DFT results

Compound	Space group	Method	Result
InAlN2	R-3m	LDA	volume of the unit cell (hexagonal axes) 123.6 Å³; number of formula units Z 3
CdCs2HSb	P21/m	mBEEF	unit cell volume (10 atoms) 405.7 Å³; volume per atom 40.57 Å³
Sr2Ir	I4/mcm	LDA	cell volume V (12 atoms) 329.6 Å³
gallium tantalate	I41md	r²SCAN	unit cell volume 260.4 Å³; number of formula units Z 4
CuIn2PS2	I-4m2	r²SCAN	unit cell volume (Z = 2) 272.3 Å³
cristobalite-type BPO4	I-4	PET-OMAD-S (machine-learned potential)	unit cell volume 128.6 Å³; number of atoms in the cell 12
HfVW	P4/nmm	AM05	unit cell volume (6 atoms) 98.43 Å³; volume per atom 16.41 Å³
CaIrO3-type gallia	-	GFN1-xTB (tight binding)	conventional cell volume (20 atoms) 205.7 Å³; volume per atom 10.28 Å³
GeLaLiP2	Pmmm	PBEsol	unit-cell volume (Z = 1) 94.19 Å³
CoGa2Mn3W2	I4mm	r²SCAN	cell volume V 201.0 Å³; number of formula units Z 2
Ag7Al8LiO16	P-6m2	HSE06	unit-cell volume 348.2 Å³; number of atoms in the cell 32
MnP-type ferrous sulfide	-	r²SCAN	unit cell volume 117.6 Å³; number of atoms in the cell 8